DFT results

At the r2SCAN level, Cu₄Al₃ (No. 148) shows an energy of the cheapest swap of two unlike atoms of 0.14 eV.